Calculated properties

## CaMgBiBr in R-3m
DFT-LDA results
remark: doubtful: it relaxed to a cell whose proportions differ from the given one's by over 8%
unit cell volume (hexagonal axes): 682.0 Å³
number of atoms in the cell: 24
volume per atom: 28.42 Å³

## zinc thiogallate in Fd$\bar{3}$m
PET-OMAD-S+D3(BJ) (machine-learned potential) results
unit-cell volume: 997.7 Å³
number of atoms in the cell: 56
volume per atom: 17.82 Å³

## Hf$_2$ZrVTe$_8$ in P$\bar{3}$m1
PBE+D3(BJ) results
volume of the unit cell: 326.9 Å³
number of atoms in the cell: 12

## L10 titanium aluminide
MACE-MPA-0 (machine-learned potential) results
volume of the conventional unit cell: 32.30 Å³
number of formula units Z: 1